First-principles data

- BaCo2(PO4)2 in P-3: r2SCAN+U shear modulus 21 GPa, Young's modulus 58 GPa
- a-GeO2 on a 4H-SiC substrate: r2SCAN with hybrid band edges (remark: a learned potential made the glass; this method failed a lab check: barrier for electrons) electron barrier 0.054 eV
- triclinic CaCr4(PO4)4 in P1: r2SCAN+U net moment 0.0 μB/atom
- monoclinic C14H20FNOS in P21: r2SCAN+rVV10 elastic constant (C44) 3.5 GPa, elastic constant (C55) 4.2 GPa, elastic constant (C66) 6.5 GPa, elastic constant (C15) -0.2 GPa, elastic constant (C25) 0.1 GPa, elastic constant (C35) -0.4 GPa
- CaPtSi2 in Cmcm: r2SCAN plasma frequency 3.77 eV, rms Fermi velocity 5.57 ×10⁵ m/s, resistivity times mean free path 21.3 ×10⁻¹⁶ Ω m², lowest plasma frequency 2.82 eV, highest plasma frequency 4.74 eV, resistivity times mean free path along best axis 14.6 ×10⁻¹⁶ Ω m²
- monoclinic Ti4PAsBiSb in P2/m, +3% equibiaxial strain in (001): MACE-MPA-0 (machine-learned potential) lowest optical phonon at the zone centre (negative if imaginary) 56.79 cm⁻¹
- YbAgO2 in R-3m: r2SCAN energy above hull 0.0 meV/atom, cohesive energy 4.88 eV/atom, density 8.23 g/cm³, formation energy with spin-orbit coupling -2.267 eV/atom
- monoclinic Hf3O3N2 in Cm, S_N, 2a position with (x, y, z) = (0.62, 0, 0.69): r2SCAN with HSE06 band edges zero phonon line (hole capture at charge -2) 3.62 eV